| formula | space group | case | theory | frequency below which heat is carried (50%) [cm-1] | frequency below which heat is carried (90%) [cm-1] |
|---|---|---|---|---|---|
| HfB12 | Fm-3m | at 300 K | DFT (r2SCAN) | 364 | 622 |